Calculated properties

Within r2SCAN, Sm3BeCrS7 [P63] is found to have a phonon contribution to the Helmholtz free energy (T = 50 K) of 42 meV/atom, a phonon contribution to the Helmholtz free energy (T = 100 K) of 39 meV/atom, a phonon contribution to the Helmholtz free energy (T = 200 K) of 24 meV/atom, a phonon contribution to the Helmholtz free energy (T = 298 K) of -1 meV/atom, a phonon contribution to the Helmholtz free energy (T = 600 K) of -117 meV/atom and a phonon contribution to the Helmholtz free energy (T = 1000 K) of -330 meV/atom.
Li16Ta2ON8 [R-3] was studied in r2SCAN, where its phonon contribution to the Helmholtz free energy (T = 50 K) equals 79 meV/atom, its phonon contribution to the Helmholtz free energy (T = 100 K) equals 78 meV/atom, its phonon contribution to the Helmholtz free energy (T = 200 K) equals 73 meV/atom, its phonon contribution to the Helmholtz free energy (T = 298 K) equals 62 meV/atom, its phonon contribution to the Helmholtz free energy (T = 600 K) equals -7 meV/atom and its phonon contribution to the Helmholtz free energy (T = 1000 K) equals -152 meV/atom.